Simulation summary

Q: What does DFT-r2SCAN give for the Mg-Ir-In compound MgIrIn (No. 47)?
A: The wavelength of the reflectance dip is 420 nm and the reflectance at the dip minimum is 27 %.

Task: estimate the DFT-r2SCAN result for La4RhAgAu2 (R-3m).
Answer: wavelength of the reflectance dip 740 nm and reflectance at the dip minimum 45 %

Task: estimate the DFT-r2SCAN result for LiBa2Cu3Sb4 (lithium barium copper antimonide) (No. 115).
Answer: wavelength of the reflectance dip 600 nm and reflectance at the dip minimum 31 %

Q: What does DFT-r2SCAN give for Sc6Pd5Pt (Immm)?
A: The wavelength of the reflectance dip is 440 nm and the reflectance at the dip minimum is 19 %.

Task: estimate the DFT-r2SCAN result for La2Rh4GaP3 (lanthanum rhodium gallium phosphide) (No. 115).
Answer: wavelength of the reflectance dip 530 nm and reflectance at the dip minimum 40 %

Q: What does DFT-r2SCAN give for Y2Ni2Te (yttrium nickel telluride) (No. 187)?
A: The wavelength of the reflectance dip is 570 nm and the reflectance at the dip minimum is 39 %.

Task: estimate the DFT-r2SCAN result for the La-Mg-Ag compound LaMg5Ag4 (No. 123).
Answer: wavelength of the reflectance dip 560 nm and reflectance at the dip minimum 74 %

Q: What does DFT-r2SCAN give for CaNiAs (P-6m2)?
A: The wavelength of the reflectance dip is 550 nm and the reflectance at the dip minimum is 38 %.

Q: What does DFT-r2SCAN give for the Sc-Rh-In-Sn compound Sc3RhIn3Sn2 (No. 189)?
A: The wavelength of the reflectance dip is 600 nm and the reflectance at the dip minimum is 44 %.

Q: What does DFT-r2SCAN give for the Ca-Zn-In compound Ca2ZnIn (No. 123)?
A: The wavelength of the reflectance dip is 550 nm and the reflectance at the dip minimum is 52 %.

Task: estimate the DFT-r2SCAN result for LaIr2P2 (lanthanum iridium phosphide) (No. 139).
Answer: wavelength of the reflectance dip 420 nm and reflectance at the dip minimum 35 %

Task: estimate the DFT-r2SCAN result for the Cu-Al compound Cu6Al5 (No. 65).
Answer: wavelength of the reflectance dip 700 nm and reflectance at the dip minimum 59 %

Q: What does DFT-r2SCAN give for LaYMg (I4mm)?
A: The wavelength of the reflectance dip is 690 nm and the reflectance at the dip minimum is 58 %.

Q: What does DFT-r2SCAN give for the Ti-Pd compound TiPd3 (No. 194)?
A: The wavelength of the reflectance dip is 530 nm and the reflectance at the dip minimum is 61 %.

Task: estimate the DFT-r2SCAN result for BaPtZn3 (Imma).
Answer: wavelength of the reflectance dip 500 nm and reflectance at the dip minimum 40 %

Q: What does DFT-r2SCAN give for Al2Sr2Ge2P (No. 12)?
A: The wavelength of the reflectance dip is 560 nm and the reflectance at the dip minimum is 39 %.